Crystal & Space group & Case & Method & Result \\
\hline
cubic Ba2AlAsO6 & Fm-3m & - & TASK & calculated smallest direct gap 2.260 eV \\
Cs5AuO2Te & P4/mmm & +1.5% uniaxial strain along [001] & ωB97X & calculated smallest direct gap 6.248 eV; median energy of the optical transitions 11.93 eV \\